Simulation summary

tetragonal Ni5 Sb1 Ti1 (P4/mmm) by DFT (r2SCAN) -> volume of the unit cell 92.76 Å³, number of formula units Z 1
BaAuCdGe2 (I-4m2) by DFT (PBEsol) -> volume of the unit cell (10 atoms) 228.6 Å³
cubic Ca3 In1 O1 (Pm-3m) by MACE-MPA-0 (machine-learned potential) -> volume of the unit cell 118.4 Å³, number of formula units Z 1
CdClI (P-1) by MACE-MPA-0+D3(BJ) (machine-learned potential) -> volume of the unit cell (Z = 2) 181.8 Å³
rhombohedral Ta (R-3m) by SevenNet-0 (machine-learned potential) -> volume of the unit cell (hexagonal axes, 9 atoms) 169.1 Å³
tetragonal Ag1 Al1 Zn6 (P4/mmm) by DFT (r2SCAN) -> volume of the unit cell 118.6 Å³, number of atoms in the cell 8
PbSnO3 (R-3) by hybrid DFT (HSE06) (remark: doubtful: it relaxed to a cell whose proportions differ from the given one's by over 8%) -> volume of the unit cell (hexagonal axes, Z = 6) 560.5 Å³
rock-salt VC by MS-B86bl -> volume of the unit cell (Z = 4) 71.74 Å³